DFT results

compound & space group & functional & result \\
\hline
intermetallic Fe$_5$Rh & No. 12 & PBEsol & volume of the conventional unit cell (12 atoms) 140.3 Å³ \\
intermetallic FePtNi$_2$ & No. 123 & PBEsol & cell volume (4 atoms) 47.78 Å³ \\
MoO$_2$(NO$_3$)$_2$ & No. 14 & r2SCAN+rVV10 & unit cell volume (44 atoms) 579.9 Å³ \\
lead hafnium zirconium oxide Pb$_3$HfZr$_2$O$_9$ & No. 65 & PBEsol & conventional cell volume 423.8 Å³; number of atoms in the cell 30 \\
intermetallic La$_2$Cr$_2$Fe$_{15}$ & No. 166 & PBE & unit-cell volume (hexagonal axes) 780.9 Å³; number of formula units Z 3 \\
intermetallic DyRe$_2$Fe$_{10}$ & No. 71 & r2SCAN & unit cell volume 347.4 Å³; number of formula units Z 2 \\
LiAg$_3$Cu$_2$P$_2$S$_8$ & No. 5 & PBEsol & volume of the unit cell (32 atoms) 605.1 Å³ \\
C$_{15}$H$_{15}$N$_3$O$_2$S & No. 2 & r2SCAN+rVV10 & unit cell volume 685.4 Å³; number of atoms in the cell 72; volume per atom 9.520 Å³ \\
Bi2Sb2S2TeSe3 & Cm & rVV10 & unit cell volume 583.9 Å³; number of atoms in the cell 20; volume per atom 29.20 Å³ \\
intermetallic Y$_2$AuCu & No. 26 & r2SCAN & unit cell volume (Z = 2) 182.4 Å³ \\
zirconium tungsten aluminum carbide ZrWAlC & No. 164 & r2SCAN+D3(BJ)-ATM & volume of the unit cell 119.9 Å³; number of atoms in the cell 8 \\
Ti$_6$Se$_5$O & No. 189 & HSE06 & unit-cell volume (12 atoms) 186.9 Å³ \\
cubic perovskite AlBiO$_3$ & - & PBEsol & unit-cell volume (Z = 1) 52.88 Å³ \\
Mg2Zn2SeTe3 & P-4m2 & HSE06 & conventional cell volume 237.4 Å³; number of formula units Z 1 \\
intermetallic Ta$_2$TiNb$_{12}$ & No. 87 & r2SCAN & cell volume V (30 atoms) 538.3 Å³ \\
barium strontium tin sulfide BaSrSn$_2$S$_6$ & No. 44 & BLYP & conventional cell volume (20 atoms) 559.9 Å³; volume per atom 27.99 Å³ \\